amorphous silicon-boron-carbon-nitrogen (21 at.% Si, 27 at.% B, 29 at.% C and 23 at.% N, 2.329 g/cm3); r²SCAN+rVV10 (remark: a learned potential made the glass); Young's modulus 206 GPa; mean bond length 1.694 Å; ΔEf -0.221 eV atom⁻¹; pressure (−Tr(σ)/3) -6.3 GPa
a-B–C–N (54 at.% B, 33 at.% C and 13 at.% N, 2.160 g/cm3); r²SCAN+rVV10 (remark: a learned potential made the glass); Young's modulus 231.999 GPa; average atomic coordination 3.603; mean bond length 1.587 Å; ΔEf 0.023 eV atom⁻¹; pressure (−Tr(σ)/3) -3.903 GPa
a-B₀.₉₀₈N₀.₀₉₂:H (24 at.% H, 2.274 g/cm3); r²SCAN+rVV10 (remark: a learned potential made the glass); Young's modulus 292.752 GPa; average atomic coordination 5.777; mean bond length 1.752 Å; ΔEf 0.040 eV atom⁻¹; pressure (−Tr(σ)/3) 11.650 GPa
a-Si₀.₁₈₃C₀.₆₀₆N₀.₂₁₁:H (29 at.% H, 1.940 g/cm3); r²SCAN+rVV10 (remark: a learned potential made the glass); Young's modulus 98.569 GPa; average atomic coordination 3.274; mean bond length 1.603 Å; ΔEf -0.089 eV atom⁻¹; pressure (−Tr(σ)/3) 0.865 GPa
amorphous silicon-carbon (19 at.% Si and 81 at.% C, 2.140 g/cm3); r²SCAN+rVV10 (remark: a learned potential made the glass); Young's modulus 191 GPa; average atomic coordination 3.27; mean bond length 1.651 Å; ΔEf 0.550 eV atom⁻¹; pressure (−Tr(σ)/3) -3.8 GPa
amorphous Si60H23B17 at 2.152 g/cm³; r²SCAN+rVV10 (remark: a learned potential made the glass); Young's modulus 100.362 GPa; average atomic coordination 4.294; mean bond length 2.217 Å; ΔEf 0.237 eV atom⁻¹; pressure (−Tr(σ)/3) 1.127 GPa